Computed values

| crystal | space group | system | method | Seebeck coefficient (1e+18 cm⁻³ doping, 300 K) [μV K⁻¹] | Seebeck coefficient (1e+19 cm⁻³ doping, 300 K) [μV K⁻¹] | Seebeck coefficient (1e+20 cm⁻³ doping, 300 K) [μV K⁻¹] | Seebeck coefficient (1e+21 cm⁻³ doping, 300 K) [μV K⁻¹] |
|---|---|---|---|---|---|---|---|
| GeSi₂S₆ | C2/c, No. 15 | electron carriers | HSE06+SOC | -448 | -256 | -114 | -61 |